Calculated properties

## Br2CdGa2I2 [C2/m, No. 12]
r²SCAN+rVV10 results
field gradient Vzz (I): -22.7 ×10²¹ V/m²
field gradient's asymmetry (I): 0.38
quadrupole coupling size (I): 378 MHz
highest NQR line (I): 110 MHz
field gradient Vzz (Br): 11.7 ×10²¹ V/m²
field gradient's asymmetry (Br): 0.06

## intermetallic Sc14HfNb [Amm2, No. 38]
r2SCAN results
field gradient Vzz (Hf): -14.7 ×10²¹ V/m²
field gradient's asymmetry (Hf): 0.90
quadrupole coupling size (Hf): 1200 MHz
highest NQR line (Hf): 235 MHz
field gradient Vzz (Nb): 4.51 ×10²¹ V/m²
field gradient's asymmetry (Nb): 0.80

## intermetallic TmZnGa [P63/mmc, No. 194]
r2SCAN results
field gradient Vzz (Zn): 6.91 ×10²¹ V/m²
field gradient's asymmetry (Zn): 0.00
quadrupole coupling size (Zn): 20.4 MHz
highest NQR line (Zn): 6.12 MHz
field gradient Vzz (Ga): 4.52 ×10²¹ V/m²
field gradient's asymmetry (Ga): 0.00

## EuAu2AlSi (europium gold aluminum silicide) [P4/nmm, No. 129]
r2SCAN results
field gradient Vzz (Eu): 5.41 ×10²¹ V/m²
field gradient's asymmetry (Eu): 0.06
quadrupole coupling size (Eu): 118 MHz
highest NQR line (Eu): 35.4 MHz
field gradient Vzz (Al): -0.41 ×10²¹ V/m²
field gradient's asymmetry (Al): 0.04

## C4H6Mn2O6 [P21/c, No. 14]
r²SCAN+U+rVV10 results
field gradient Vzz (Mn): -3.30 ×10²¹ V/m²
field gradient's asymmetry (Mn): 0.41
quadrupole coupling size (Mn): 26.3 MHz
highest NQR line (Mn): 7.66 MHz

## AgCd2CoF8 [Cmmm]
r²SCAN+U results
field gradient Vzz (Ag): 11.1 ×10²¹ V/m²
field gradient's asymmetry (Ag): 0.12
field gradient Vzz (Cd): 4.95 ×10²¹ V/m²
field gradient's asymmetry (Cd): 0.12
field gradient Vzz (Co): -11.3 ×10²¹ V/m²
field gradient's asymmetry (Co): 0.94

## Ba4InTe5 [I4]
r²SCAN+rVV10 results
field gradient Vzz (Ba): 2.10 ×10²¹ V/m²
field gradient's asymmetry (Ba): 0.68
quadrupole coupling size (Ba): 12.0 MHz
highest NQR line (Ba): 6.44 MHz
field gradient Vzz (In): -5.37 ×10²¹ V/m²
field gradient's asymmetry (In): 0.00

## VMoP2 (vanadium molybdenum phosphide) [Pmc21, No. 26]
r2SCAN results
field gradient Vzz (V): 2.46 ×10²¹ V/m²
field gradient's asymmetry (V): 0.56
quadrupole coupling size (V): 3.09 MHz
highest NQR line (V): 0.641 MHz
field gradient Vzz (Mo): 6.78 ×10²¹ V/m²
field gradient's asymmetry (Mo): 0.43

## NaBa3RhO6 (sodium barium rhodium oxide) [R-3c, No. 167]
r2SCAN results
field gradient Vzz (Na): -1.78 ×10²¹ V/m²
field gradient's asymmetry (Na): 0.05
quadrupole coupling size (Na): 4.48 MHz
highest NQR line (Na): 2.24 MHz
field gradient Vzz (Ba): -14.0 ×10²¹ V/m²
field gradient's asymmetry (Ba): 0.57

## ordered Ta0.875Nb0.125 [I4/mmm, No. 139]
r2SCAN results
field gradient Vzz (Nb): 0.04 ×10²¹ V/m²

## Pd8BiTe2 (palladium bismuth telluride) [C2/m, No. 12]
r2SCAN results
field gradient Vzz (Bi): 13.2 ×10²¹ V/m²
field gradient's asymmetry (Bi): 0.53
quadrupole coupling size (Bi): 135 MHz
highest NQR line (Bi): 21.9 MHz
field gradient Vzz (Te): -6.55 ×10²¹ V/m²
field gradient's asymmetry (Te): 0.05

## intermetallic Y2ZrCo [Pnma, No. 62]
r2SCAN results
field gradient Vzz (Y): -5.31 ×10²¹ V/m²
field gradient's asymmetry (Y): 0.66
field gradient Vzz (Zr): -4.20 ×10²¹ V/m²
field gradient's asymmetry (Zr): 0.29
quadrupole coupling size (Zr): 17.9 MHz
highest NQR line (Zr): 5.27 MHz

## intermetallic ScFe5Al7 [Imm2, No. 44]
r2SCAN results
field gradient Vzz (Sc): 0.86 ×10²¹ V/m²
field gradient's asymmetry (Sc): 0.36
quadrupole coupling size (Sc): 4.57 MHz
highest NQR line (Sc): 0.966 MHz

## Ba2CaReO6 [Fm-3m]
r2SCAN results
field gradient Vzz (Ba): 0.00 ×10²¹ V/m²
field gradient Vzz (Ca): 0.00 ×10²¹ V/m²
field gradient Vzz (Re): 0.00 ×10²¹ V/m²
field gradient Vzz (O): 1.20 ×10²¹ V/m²
field gradient's asymmetry (O): 0.00
quadrupole coupling size (O): 0.744 MHz

## AgC4NH3I [P-1, No. 2]
r²SCAN+rVV10 results
field gradient Vzz (I): -22.4 ×10²¹ V/m²
field gradient's asymmetry (I): 0.88
quadrupole coupling size (I): 373 MHz
highest NQR line (I): 101 MHz

## AgTaO3 [P4/mbm]
r2SCAN results
field gradient Vzz (Ag): 6.62 ×10²¹ V/m²
field gradient's asymmetry (Ag): 0.08
field gradient Vzz (Ta): -2.44 ×10²¹ V/m²
field gradient's asymmetry (Ta): 0.00
quadrupole coupling size (Ta): 187 MHz
highest NQR line (Ta): 40.1 MHz

## C12H12ClN3O5 [P-1]
r²SCAN+rVV10 results
field gradient Vzz (Cl): 36.1 ×10²¹ V/m²
field gradient's asymmetry (Cl): 0.01
quadrupole coupling size (Cl): 71.4 MHz
highest NQR line (Cl): 35.7 MHz

## intermetallic ScZn11 [I41/amd, No. 141]
r2SCAN results
field gradient Vzz (Sc): -0.29 ×10²¹ V/m²
field gradient's asymmetry (Sc): 0.00
quadrupole coupling size (Sc): 1.52 MHz
highest NQR line (Sc): 0.326 MHz

## Ta2CrMn8Al [Cm]
r2SCAN results
field gradient Vzz (Cr): 1.48 ×10²¹ V/m²
field gradient's asymmetry (Cr): 0.26
quadrupole coupling size (Cr): 5.36 MHz
highest NQR line (Cr): 2.71 MHz
field gradient Vzz (Al): -0.83 ×10²¹ V/m²
field gradient's asymmetry (Al): 0.23

## KNa2NpO5 [Immm]
r2SCAN results
field gradient Vzz (K): 2.48 ×10²¹ V/m²
field gradient's asymmetry (K): 0.07
quadrupole coupling size (K): 3.62 MHz
highest NQR line (K): 1.81 MHz
field gradient Vzz (Na): 1.35 ×10²¹ V/m²
field gradient's asymmetry (Na): 0.75

## intermetallic La3Ni2Zn7 [R-3m, No. 166]
r2SCAN results
field gradient Vzz (Ni): 2.18 ×10²¹ V/m²
field gradient's asymmetry (Ni): 0.00
quadrupole coupling size (Ni): 8.55 MHz
highest NQR line (Ni): 4.28 MHz

## SrPdNpSe3 [P21/m]
r²SCAN+rVV10 results
field gradient Vzz (Sr): 2.09 ×10²¹ V/m²
field gradient's asymmetry (Sr): 0.51
quadrupole coupling size (Sr): 15.4 MHz
highest NQR line (Sr): 2.52 MHz

## Y5ZrP6 (yttrium zirconium phosphide) [C2/m, No. 12]
r2SCAN results
field gradient Vzz (Zr): 0.18 ×10²¹ V/m²
field gradient's asymmetry (Zr): 0.03
quadrupole coupling size (Zr): 0.759 MHz
highest NQR line (Zr): 0.228 MHz

## intermetallic Zr5CoPb3 [P63/mcm, No. 193]
r2SCAN results
field gradient Vzz (Co): -1.44 ×10²¹ V/m²
field gradient's asymmetry (Co): 0.00
quadrupole coupling size (Co): 14.6 MHz
highest NQR line (Co): 3.13 MHz
field gradient Vzz (Pb): -26.4 ×10²¹ V/m²
field gradient's asymmetry (Pb): 0.72